- La2Rh3Si in R-3m: r2SCAN reflectivity at 450 nm 50 %, reflectivity at 550 nm 52 %, reflectivity at 633 nm 54 %, reflectivity at 650 nm 54 %
- Sr3Fe2TiO9 in P-3m1: r²SCAN+U reflectivity at 450 nm 24 %, reflectivity at 550 nm 16 %, reflectivity at 633 nm 15 %, reflectivity at 650 nm 16 %
- Bi4AuTe7 in P-3m1: r²SCAN+rVV10 reflectivity at 450 nm 71 %, reflectivity at 550 nm 67 %, reflectivity at 633 nm 65 %, reflectivity at 650 nm 65 %
- YRh2B2 in Fddd: r2SCAN reflectivity at 450 nm 47 %, reflectivity at 550 nm 41 %, reflectivity at 633 nm 40 %, reflectivity at 650 nm 40 %
- MgAg2Ga8 in C2/m: r2SCAN reflectivity at 450 nm 73 %, reflectivity at 550 nm 71 %, reflectivity at 633 nm 72 %, reflectivity at 650 nm 72 %
- Zr5BSb3 in P63/mcm: r2SCAN reflectivity at 450 nm 48 %, reflectivity at 550 nm 51 %, reflectivity at 633 nm 53 %, reflectivity at 650 nm 54 %
- Ca2Mg3Al in R-3m: r2SCAN reflectivity at 450 nm 57 %, reflectivity at 550 nm 72 %, reflectivity at 633 nm 78 %, reflectivity at 650 nm 77 %
- CaPt2Zn3 in P6/mmm: r2SCAN reflectivity at 450 nm 51 %, reflectivity at 550 nm 66 %, reflectivity at 633 nm 73 %, reflectivity at 650 nm 73 %
- Ti3GeC in Pnma: r2SCAN reflectivity at 450 nm 45 %, reflectivity at 550 nm 46 %, reflectivity at 633 nm 48 %, reflectivity at 650 nm 47 %
- CaYNi2In4 in Amm2: r2SCAN reflectivity at 450 nm 49 %, reflectivity at 550 nm 53 %, reflectivity at 633 nm 53 %, reflectivity at 650 nm 53 %
- Cu2Ag5Au5 in C2/m: r2SCAN reflectivity at 450 nm 49 %, reflectivity at 550 nm 73 %, reflectivity at 633 nm 90 %, reflectivity at 650 nm 92 %
- LaMn2C2 in Fddd: r2SCAN reflectivity at 450 nm 43 %, reflectivity at 550 nm 46 %, reflectivity at 633 nm 46 %, reflectivity at 650 nm 47 %
- CaNi5 in P6/mmm: r2SCAN reflectivity at 450 nm 54 %, reflectivity at 550 nm 61 %, reflectivity at 633 nm 63 %, reflectivity at 650 nm 63 %
- ErMoB3 in P21/m: r2SCAN reflectivity at 450 nm 44 %, reflectivity at 550 nm 49 %, reflectivity at 633 nm 48 %, reflectivity at 650 nm 49 %
- Ta3RhAl2C in Fd-3m: r2SCAN reflectivity at 450 nm 53 %, reflectivity at 550 nm 49 %, reflectivity at 633 nm 55 %, reflectivity at 650 nm 55 %
- Sr3Pt2Sn3 in Cmcm: r2SCAN reflectivity at 450 nm 46 %, reflectivity at 550 nm 43 %, reflectivity at 633 nm 45 %, reflectivity at 650 nm 46 %
- BaSrGe4 in Immm: r2SCAN reflectivity at 450 nm 45 %, reflectivity at 550 nm 36 %, reflectivity at 633 nm 36 %, reflectivity at 650 nm 36 %
- Sr2Pd3Ga4Ge in P-4m2: r2SCAN reflectivity at 450 nm 55 %, reflectivity at 550 nm 69 %, reflectivity at 633 nm 68 %, reflectivity at 650 nm 68 %
- Ba2Ir12Si7 in P-6: r2SCAN reflectivity at 450 nm 50 %, reflectivity at 550 nm 49 %, reflectivity at 633 nm 54 %, reflectivity at 650 nm 54 %
- Ti5GaSb3 in P63/mcm: r2SCAN reflectivity at 450 nm 44 %, reflectivity at 550 nm 47 %, reflectivity at 633 nm 51 %, reflectivity at 650 nm 52 %
- Ti2Ir3Ga2 in R-3m: r2SCAN reflectivity at 450 nm 48 %, reflectivity at 550 nm 46 %, reflectivity at 633 nm 47 %, reflectivity at 650 nm 47 %
- Yb3Ag2 in P4/mbm: r2SCAN reflectivity at 450 nm 66 %, reflectivity at 550 nm 69 %, reflectivity at 633 nm 68 %, reflectivity at 650 nm 69 %
- Ho6Ni2Ga in Immm: r2SCAN reflectivity at 450 nm 50 %, reflectivity at 550 nm 55 %, reflectivity at 633 nm 57 %, reflectivity at 650 nm 58 %
- La2CuZn in Fm-3m: r2SCAN reflectivity at 450 nm 56 %, reflectivity at 550 nm 57 %, reflectivity at 633 nm 55 %, reflectivity at 650 nm 54 %
- YCu2Sb2O4Se2 in I4/mmm: r²SCAN+rVV10 reflectivity at 450 nm 25 %, reflectivity at 550 nm 28 %, reflectivity at 633 nm 27 %, reflectivity at 650 nm 27 %
- BaRh2B2N in I4/mmm: r2SCAN reflectivity at 450 nm 48 %, reflectivity at 550 nm 44 %, reflectivity at 633 nm 40 %, reflectivity at 650 nm 40 %
- Sc3Mg3Rh2 in P-62m: r2SCAN reflectivity at 450 nm 50 %, reflectivity at 550 nm 56 %, reflectivity at 633 nm 59 %, reflectivity at 650 nm 60 %
- Ba2Zn3Sb2O2 in I4/mmm: r2SCAN reflectivity at 450 nm 40 %, reflectivity at 550 nm 36 %, reflectivity at 633 nm 33 %, reflectivity at 650 nm 33 %
- Hf5Sn3Ge in P63/mcm: r2SCAN reflectivity at 450 nm 46 %, reflectivity at 550 nm 50 %, reflectivity at 633 nm 51 %, reflectivity at 650 nm 51 %
- VNi2Pt in I4/mmm: r2SCAN reflectivity at 450 nm 72 %, reflectivity at 550 nm 67 %, reflectivity at 633 nm 68 %, reflectivity at 650 nm 68 %
- Bi3SbAs4 in Pm-3m: r²SCAN+rVV10 reflectivity at 450 nm 94 %, reflectivity at 550 nm 94 %, reflectivity at 633 nm 93 %, reflectivity at 650 nm 93 %
- SrAgSn3 in I4mm: r2SCAN reflectivity at 450 nm 60 %, reflectivity at 550 nm 58 %, reflectivity at 633 nm 54 %, reflectivity at 650 nm 53 %